{"compound": "B₉MgN", "space_group": "R3̄m", "system": "self-trapped hole (STH)", "method": "r²SCAN", "remark": "no self-trapped carrier was found", "trapping energy [eV]": 0.00}